Calculated properties

monoclinic Co₃PtNi₂ (C2/m, No. 12)
functional: GGA-PBEsol
unit cell volume (Z = 2): 136.0 Å³
volume per atom: 11.33 Å³

half-Heusler ScNiBi
functional: GGA-PBEsol
conventional cell volume (Z = 4): 234.5 Å³

orthorhombic Ca₂Mg₄Cd₅ (Ibam, No. 72)
functional: r²SCAN
cell volume: 1061 Å³
number of atoms in the cell: 44
volume per atom: 24.12 Å³

rhombohedral HgNiO₂ (R3̄m, No. 166)
functional: r²SCAN
unit cell volume (hexagonal axes, Z = 3): 152.6 Å³